Calculated properties

When a Se antisite on the Cd site (Se_Cd) in ordered Cd₀.₇₅Zn₀.₂₅Se [P4̄3m, #215] is calculated with r2SCAN+rVV10 with HSE06 band edges (remark: further charges may be stable), the charge-state transition level (+2/+1) referenced to the VBM is 0.16 eV, the charge-state transition level (+2/+1) under the CBM is 1.54 eV, the charge-state transition level (+1/0) referenced to the VBM is 0.51 eV, the charge-state transition level (+1/0) under the CBM is 1.19 eV, the charge-state transition level (0/−2) referenced to the VBM is 1.56 eV and the charge-state transition level (0/−2) under the CBM is 0.14 eV.